Formula & Space group & Theory & ΔE relative to the Cmcm configuration [meV atom⁻¹] \\
\hline
TlInCuCl$_2$Br$_2$ & Cmmm & WC & 0.843 \\